DFT results

Calculations on KPbVO4 (space group Pnma) with r²SCAN yield a gap slope with pressure of 15.6 meV/GPa, a calculated gap slope with log volume of -0.59 eV, a calculated least direct gap slope with log volume of -0.33 eV and a hydrostatic bulk modulus of 37.6 GPa.
Calculations on Y2S3 (space group Ia-3, no. 206) with r2SCAN+rVV10 yield a gap slope with pressure of -30.7 meV/GPa, a calculated gap slope with log volume of 2.15 eV, a calculated least direct gap slope with log volume of 2.15 eV and a hydrostatic bulk modulus of 69.9 GPa.
Calculations on CsAs3O8 (space group C2/c, no. 15) with r²SCAN yield a gap slope with pressure of 93.3 meV/GPa, a calculated gap slope with log volume of -6.11 eV, a calculated least direct gap slope with log volume of -6.11 eV and a hydrostatic bulk modulus of 65.5 GPa.
Calculations on RbCO2N5 (space group Cc) with r²SCAN yield a gap slope with pressure of -9.6 meV/GPa, a calculated gap slope with log volume of 0.14 eV, a calculated least direct gap slope with log volume of 0.53 eV and a hydrostatic bulk modulus of 14.8 GPa.